Computed values

PET-OMat-S (machine-learned potential) run on AlGaP2 [Pmmn] finished: unit cell volume (8 atoms) = 134.0 Å³, volume per atom = 16.75 Å³
SevenNet-0 (machine-learned potential) run on Fe5GaZn2 [P4/mmm] finished: cell volume (Z = 2) = 201.1 Å³, volume per atom = 12.57 Å³
LDA run on BiCl6Cs3 [Fm-3m] finished: volume of the conventional unit cell (Z = 4) = 1536 Å³
PET-OMat-S (machine-learned potential) run on InMo [Pm-3m] finished: volume of the conventional unit cell = 36.34 Å³, number of formula units Z = 1, volume per atom = 18.17 Å³
GFN1-xTB (tight binding) run on C2Ge3Si3 [Pm] finished: volume of the unit cell = 143.9 Å³, number of atoms in the cell = 8
PBE run on GaInPSb [R3m] finished: volume of the unit cell (hexagonal axes, 12 atoms) = 340.9 Å³
LDA run on BiCa2O6Ta [P4/mmm] finished: unit cell volume = 143.7 Å³, number of formula units Z = 1, volume per atom = 14.37 Å³
WC run on Pb3SeTe2 [P-3m1] finished: volume of the unit cell (Z = 1) = 193.5 Å³